Computed values

Formula  Space group  System  Theory  Remark  Average surface stress (fxx + fyy)/2 (positive in tension) [N/m]
Ba2 F1 In1 O3 (001) surface  P4/nmm  top layer F, then Ba  r²SCAN  -  0.6
C3 Hf4 N1 (0001) surface  R-3m  top layer half a layer of N, then Hf  r²SCAN  -  -2.4
Ca4MgTe5  R-3m  (10-110) surface, ending in Ca4MgTe5 over Ca4MgTe5  r²SCAN+rVV10  -  0.8
Ir1 O6 Sc2 (001) surface  P42/mnm  top layer Sc, then 2 O  r²SCAN  -  1.2
Fe6 Ge4 Zr1 (01-12) surface  R-3m  top layer Ge, then 2 Fe  r²SCAN  -  2.1
Cu1 O1 (112) surface  P42/mmc  top layer Cu1 O1, then Cu1 O1  r²SCAN  -  0.7
wurtz-stannite Cu2ZnSiS4 (110) surface  -  top layer ZnS, then CuS  r²SCAN  -  -0.2
Li2 Sn5 (110) surface  P4/mbm  top layer 2 Sn, then Li  r²SCAN  -  0.7
Hf1 Ni2 Si2 (001) surface  I4/mmm  top layer half a layer of Hf, then Si  r²SCAN  -  1.5
Nb2Ru  P-3m1  (11-20) surface, ending in Nb2Ru over Nb2Ru  r²SCAN  -  3.1
O1 Sc4 (001) surface  Cmce  top layer half a layer of O, then Sc  r²SCAN  -  0.3
chalcopyrite AgGaSe2  I-42d  (110) surface, ending in Se over AgGa  r²SCAN  -  0.7
Co3 Si1 (10-11) surface  P63/mmc  top layer 2 Co, then CoSi  r²SCAN  -  1.9
Al2 Ho3 (100) surface  P42/mnm  top layer half a layer of Ho, then 2 Al  r²SCAN  -  0.7
CaZn2As2  P-3m1  (10-12) surface, ending in half a plane of Ca over Zn  r²SCAN  -  0.2
N6 Sc5 Y1 (131) surface  C2/m  top layer N6 Sc5 Y1, then N6 Sc5 Y1  r²SCAN  -  3.0
C1 Ga2 Mo2 (10-12) surface  P63/mmc  top layer Mo, then Ga  r²SCAN  -  1.2
Cr1 La3 N5 (100) surface  I4/mcm  top layer La, then 2 N  r²SCAN  The ionisation energy lies outside the usual range, so it may be wrong  1.1
Se2 Tb1 Tl1 (10-110) surface  R-3m  top layer Se, then TlTb  r²SCAN+rVV10  4f levels left out  0.3
C12H8Ag2FeN8 (001) surface  C2/c  top layer half a layer of Ag, then CH  r²SCAN+rVV10  -  -0.1